DFT results

r2SCAN predicts that the Ca-Mg-Au-Ga compound CaMgAuGa [#38] has an electric field gradient V_zz at Mg of -1.28 ×10²¹ V/m², a η of the EFG at Mg of 0.72, a Mg quadrupolar coupling constant C_Q (absolute value) of 6.17 MHz, a position of the highest-frequency peak in the magnesium NQR spectrum of 1.71 MHz, an electric field gradient V_zz at Ga of -2.90 ×10²¹ V/m² and a η of the EFG at Ga of 0.70.

r2SCAN gives the actinium silver sulfide AcAg₅S₄ [#2] an electric field gradient V_zz at Ac of 13.4 ×10²¹ V/m² and a η of the EFG at Ac of 0.39.

r2SCAN predicts that Ag₄GeO₅ [#79] has an electric field gradient V_zz at Ag of 4.11 ×10²¹ V/m², a η of the EFG at Ag of 0.86, an electric field gradient V_zz at Ge of 4.66 ×10²¹ V/m², a η of the EFG at Ge of 0.00, a Ge quadrupolar coupling constant C_Q (absolute value) of 22.1 MHz and a position of the highest-frequency peak in the germanium NQR spectrum of 3.68 MHz.

r2SCAN gives the Mg-Ni-Ga compound MgNiGa [#74] an electric field gradient V_zz at Mg of 0.65 ×10²¹ V/m², a η of the EFG at Mg of 0.71, a Mg quadrupolar coupling constant C_Q (absolute value) of 3.13 MHz, a position of the highest-frequency peak in the magnesium NQR spectrum of 0.868 MHz, an electric field gradient V_zz at Ni of -3.21 ×10²¹ V/m² and a η of the EFG at Ni of 0.37.

r2SCAN predicts that ScTiCu₄GaAl [#123] has an electric field gradient V_zz at Ga of -0.33 ×10²¹ V/m², a η of the EFG at Ga of 0.00, a Ga quadrupolar coupling constant C_Q (absolute value) of 1.37 MHz, a position of the highest-frequency peak in the gallium NQR spectrum of 0.684 MHz, an electric field gradient V_zz at Al of -0.12 ×10²¹ V/m² and a η of the EFG at Al of 0.00.

r2SCAN predicts that the Zr-Ti-Co-Ni compound Zr₂Ti₅Co₂Ni [#127] has an electric field gradient V_zz at Zr of 5.10 ×10²¹ V/m², a η of the EFG at Zr of 0.94, a Zr quadrupolar coupling constant C_Q (absolute value) of 21.7 MHz, a position of the highest-frequency peak in the zirconium NQR spectrum of 5.79 MHz, an electric field gradient V_zz at Co of 7.06 ×10²¹ V/m² and a η of the EFG at Co of 0.22.

r2SCAN gives the barium bismuth aluminum oxide BaBi₂Al₄O₁₂ [#87] an electric field gradient V_zz at Ba of 15.2 ×10²¹ V/m², a η of the EFG at Ba of 0.00, a Ba quadrupolar coupling constant C_Q (absolute value) of 86.8 MHz, a position of the highest-frequency peak in the barium NQR spectrum of 43.4 MHz, an electric field gradient V_zz at Bi of 14.1 ×10²¹ V/m² and a η of the EFG at Bi of 0.70.

r2SCAN predicts that the sodium cadmium aluminum fluoride NaCdAlF₆ [#62] has an electric field gradient V_zz at Al of 1.48 ×10²¹ V/m², a η of the EFG at Al of 0.85, an Al quadrupolar coupling constant C_Q (absolute value) of 5.26 MHz and a position of the highest-frequency peak in the aluminum NQR spectrum of 1.43 MHz.